DFT results

Ag4PrGe (space group R3m) | DFT-r2SCAN | unit cell volume (hexagonal axes, 18 atoms) 361.4 Å³ | volume per atom 20.08 Å³
stannite copper cadmium tin selenide | vdW-DF2 | unit cell volume 448.0 Å³ | number of formula units Z 2 | volume per atom 28.00 Å³
RuMo3CN3 (space group P3m1) | r2SCAN+rVV10 | unit cell volume (Z = 1) 80.55 Å³
AuNi2Mg3H3 (space group Pmmm) | DFT-PBE | unit cell volume 101.7 Å³ | number of atoms in the cell 9
NiHf3 (space group P4/mmm) | DFT-PBEsol | unit cell volume (Z = 1) 73.14 Å³
MoSi5C6 (space group P3m1) | HISS | unit cell volume (12 atoms) 126.4 Å³
In3Cu2La (space group P6/mmm) | DFT (LDA) | unit cell volume 122.0 Å³ | number of formula units Z 1 | volume per atom 20.33 Å³
Ti8Al4CN3 (space group P2/m) | DFT-PBE | unit cell volume 215.1 Å³ | number of atoms in the cell 16 | volume per atom 13.44 Å³
Ba2Mg3Ga (space group R-3m) | DFT-r2SCAN | unit cell volume (hexagonal axes, Z = 3) 558.8 Å³
Zn6S5Te (space group R3) | WC | unit cell volume (hexagonal axes) 755.3 Å³ | number of formula units Z 3
MoTa2Nb (space group F-43m) | DFT (LDA) | unit cell volume (Z = 4) 266.7 Å³ | volume per atom 16.67 Å³
Al2Cu2ZnTe6 (space group P1) | DFT-PBEsol | unit cell volume (11 atoms) 304.7 Å³
Cu6La2Ca (space group P6/mmm) | DFT-r2SCAN | unit cell volume (Z = 1) 182.5 Å³
NbTaY2O8 (space group C2) | MACE-MPA-0 (machine-learned potential) | unit cell volume 306.1 Å³ | number of formula units Z 2
K2Fe(SO4)2·2H2O (space group P-1) | r2SCAN+U | unit cell volume 223.1 Å³ | number of formula units Z 1 | volume per atom 11.74 Å³
Y2Ti2O7 (yttrium dititanate) (space group P21/c) | DFT-r2SCAN | unit cell volume 318.3 Å³ | number of formula units Z 2
Sn2CdSe3 (space group Immm) | DFT-PBEsol | unit cell volume (Z = 2) 301.2 Å³
AlIr3Fe4 (space group Pmmm) | DFT-r2SCAN | unit cell volume (8 atoms) 105.0 Å³
TaDyCa2O6 (space group R3) | DFT-r2SCAN | unit cell volume (hexagonal axes, 30 atoms) 409.5 Å³
Ga4PtRu2 (space group I4/mmm) | PET-OMat-S (machine-learned potential) | unit cell volume 220.5 Å³ | number of atoms in the cell 14
GaNi7As2 (space group I4/mmm) | SCAN | unit cell volume 241.7 Å³ | number of formula units Z 2
In2GaAlAs4 (space group Cm) | DFT-PBE | unit cell volume (16 atoms) 427.4 Å³
MgMoO4 (magnesium molybdate) (space group Cmcm) | optPBE-vdW | unit cell volume (Z = 4) 322.7 Å³
CoMnB4 (space group Pmn21) | DFT-r2SCAN | unit cell volume 86.28 Å³ | number of atoms in the cell 12
InMg5 (space group P4/mmm) | DFT-r2SCAN | unit cell volume 136.6 Å³ | number of formula units Z 1
CsRb2Br3F6 (space group C2/m) | DFT-PBEsol | unit cell volume 676.9 Å³ | number of atoms in the cell 24 | volume per atom 28.20 Å³
VTiGe2Si2 (space group F222) | DFT-r2SCAN | unit cell volume 339.4 Å³ | number of formula units Z 4 | volume per atom 14.14 Å³
AlCdBr5 (space group Immm) | DFT-r2SCAN | unit cell volume 424.1 Å³ | number of formula units Z 2
Al2CaC2 (space group P-3m1) | DFT-r2SCAN | unit cell volume 64.89 Å³ | number of atoms in the cell 5 | volume per atom 12.98 Å³
Sb2CrO2S3 (space group I4/mmm) | DFT-PBEsol | unit cell volume (16 atoms) 249.2 Å³
TaC (tantalum carbide) (space group P-62m) | PET-MAD-S 1.6 (machine-learned potential) | unit cell volume 73.07 Å³ | number of formula units Z 3
SnCuO2 (space group P4mm) | PBE+D3(BJ) | unit cell volume 60.23 Å³ | number of atoms in the cell 4 | volume per atom 15.06 Å³